Computed values

HSE06+BSE predicts that Mg5CdO6 (P-6m2, no. 187) (cell parameters taken from Mg5ZnO6) has a lowest direct exciton binding energy of 0.732 eV, an optical gap (lowest bright exciton) of 2.662 eV, a reflectance (589 nm) of 9.284 % and a refractive index at 589 nm of 1.876.
G0W0+BSE predicts that silicon dioxide (P6322, no. 182) (applied [11-20]–[1-100] shear of +3.38%) has a lowest direct exciton binding energy of 1.482 eV and a RI at 589 nm (incl. excitons) of 1.491. Measurements on unstrained SiO2 (amorphous, fused quartz) find a refractive index of 1.46 (visible). Measurements on unstrained SiO2 (α-quartz, P3121) find an exciton binding energy of 0.6 eV (single crystal, approximate, absorption edge minus first exciton peak).
HSE06+BSE gives ZrAs2O6F2 (P-3m1, no. 164) a lowest direct exciton binding energy of 1.457 eV, an optical gap (lowest bright exciton) of 4.897 eV and a RI at 589 nm (incl. excitons) of 1.757.